Task: estimate the G₀W₀@r2SCAN result for K2SnNb3O9 in P3m1.
Answer: quasiparticle band narrowing at the Fermi energy (G₀W₀ on top of r²SCAN) 5 %, width of the occupied bands in r²SCAN-based single-shot GW 0.43 eV and Fermi-level renormalisation factor Z from single-shot GW on r²SCAN 0.62

Q: What does r2SCAN + SOC give for MoAl3 in C2/m, No. 12 (remark: The undoped crystal's own electrons and holes change the coefficient by 10 μV/K or more up to 10²⁰ per cm³ at 300 K, up to 10²¹ at 600 K and up to 10²¹ at 900 K, and the second set's often at heavier doping and lower temperature too. Those values, of which some even have their sign reversed, hang on the overlap, and on giving electrons and holes the same relaxation time. HSE06 gives these bands a gap of 0.09 eV)?
A: The smallest principal value of intrinsic σ/τ at room temperature is 1.8 ×10¹⁸ per Ω m s, the smallest principal value of intrinsic σ/τ at 600 K is 3.5 ×10¹⁸ per Ω m s and the smallest principal value of intrinsic σ/τ at 900 K is 6.2 ×10¹⁸ per Ω m s.

Task: estimate the r2SCAN+rVV10 result for Fm-3m LiCl(100) on P43212 ZnP2(001), fit 2.
Answer: work per unit area to separate the interface into two free surfaces 0.255 J/m2, shortest nearest-neighbor distance across the interface 2.59 Å and interfacial dipole -0.685 eV

Q: What does MS-PBEl give for HfPd2In in P4/mmm, No. 123?
A: The electronic DOS in a window of about ±0.4 eV centered on the Fermi energy is 0.475 states/eV per atom.

Task: estimate the HSE result for InTaSe4 in C2/m, No. 12.
Answer: calculated min. direct gap 0.34 eV, calculated electronic band gap E_g with SOC included 0.15 eV and calculated minimum direct band gap with spin-orbit coupling 0.23 eV

Q: What does rVV10 give for C3H3BrN2O3 in P21/m (-0.5% biaxial strain in the (100) plane) (remark: doubtful)?
A: The orientationally averaged effective hole mass (harmonic average) is 2.882 mₑ.

Q: What does r²SCAN give for La2FePt3As4 in P-4m2, No. 115?
A: The magnitude of the Fe spin magnetic moment with spin-orbit coupling is 2.76 μ_B.

Q: What does r2SCAN+rVV10 with HSE06 band edges give for a Mg dopant on a Ho site in CsHoCdTe3 in Cmcm, No. 63 (remark: further charges may be stable)?
A: The zero-phonon line (ZPL) for electron capture at q = 0 is 1.81 eV, the Franck–Condon relaxation energy on electron trapping by the 0 charge state is 0.79 eV, the average phonon energy ⟨ħω⟩ for electron trapping at a defect of charge 0 is 13 meV, the Huang–Rhys factor S (lower bound, electron capture, q = 0) is 58.7, the classical barrier for nonradiative electron capture in the 0 charge state is 0.33 eV and the peak photon energy emitted if electron capture by the 0 charge state is radiative is 1.02 eV.

Task: estimate the r2SCAN+rVV10 result for hexagonal antiperovskite Ba3SbN in P63/mmc.
Answer: conduction-band effective mass parallel to the ab plane 0.31 mₑ and electron effective mass along the c axis 1.4 mₑ

Task: estimate the vdW-DF3-opt2 result for TlAgSe2 in P-31m, No. 162.
Answer: magnetic moment 0.00 μB/atom

Task: estimate the HSE result for ordered CoTe1.5Se0.5 in C2/m, No. 12.
Answer: calculated band gap E_g 0.00 eV

Task: estimate the HSE06 + SOC result for mobile electrons in Ba2InO3F in P4/nmm, No. 129.
Answer: maximum PF/τ at room temperature 2.8 ×10¹⁰ W/(m K² s), maximum PF/τ at 600 K 8.1 ×10¹⁰ W/(m K² s) and maximum PF/τ at 900 K 16 ×10¹⁰ W/(m K² s)

Task: estimate the r²SCAN result for winstanleyite (TiTe3O8).
Answer: energy spacing of the two uppermost valence bands 0.00 eV

Q: What does r²SCAN give for YBiO3 in Pnma, No. 62 (300 K)?
A: The median phonon MFP for thermal transport is 32 nm, the median speed of heat-carrying phonons is 2.2 km/s and the median phonon lifetime (heat-carrying modes) is 15 ps.

Q: What does r²SCAN give for ScAu2Zn in P4/mmm?
A: The reflectance at a wavelength of 450 nm is 53 %, the reflectance at a wavelength of 550 nm is 56 %, the reflectance at a wavelength of 633 nm is 57 % and the reflectance at a wavelength of 650 nm is 59 %.

Task: estimate the r²SCAN result for LaMgPd4Sn2 in R-3m, No. 166.
Answer: number of electrons in occupied 5s states per Sn atom 1.4, Sn 5s-band center vs. E_F (occupied states) -7.97 eV, number of electrons in occupied 5p states per Sn atom 2.9 and Sn 5p-band center vs. E_F (occupied states) -3.21 eV

Q: What does BEEF-vdW give for TmPd2Si2 in I4/mmm, No. 139?
A: The electronic DOS in a window of about ±0.2 eV centered on the Fermi energy is 1.752 states/eV per atom, the spin polarization near the Fermi level is -68.81 % and the maximum local spin moment is 1.370 μ_B.

Task: estimate the HSE06+D3(BJ) result for In2ZrN2 in R-3m (remark: doubtful: the k-points may have missed a band edge, or a crossing of bands).
Answer: calculated min. direct gap 0.667 eV

Task: estimate the r²SCAN result for AcSn5 in P6/mmm, No. 191.
Answer: ρ_calc 7.83 g/cm³, signed distance to the hull of all other phases (positive above) 75 meV atom⁻¹, energy of cohesion 3.56 eV atom⁻¹ and electronic DOS g(E_F) 0.45 per eV per atom

Q: What does DD-PBE0 give for HfTeHI in R3m?
A: The calculated band gap E_g is 1.97 eV.

Task: estimate the r²SCAN result for a Pb dopant on a Sn site in ZnSnAsSb in Cc, No. 9 (1-in-8 replacement).
Answer: ΔE_sub 0.44 eV

Task: estimate the r2SCAN+U result for Y2CuO4 in I4/mmm, No. 139.
Answer: magnetic moment 0.00 μB/atom

Q: What does r2SCAN+rVV10 give for NaAgC5O5·2H2O in Pbcm, No. 57?
A: The mean Bader charge on sodium atoms is 0.89 e, the mean Bader charge on silver atoms is 0.68 e, the mean Bader charge on hydrogen atoms is 0.63 e, the mean Bader charge on carbon atoms is 0.89 e and the mean Bader charge on oxygen atoms is -1.22 e.

Q: What does r2SCAN+rVV10 give for RbBe2PuCl8 in R-3?
A: The separation of the two highest valence bands in the VBM spin channel is 0.20 eV and the depth of the opposite-spin valence-band top below the VBM is 1.20 eV.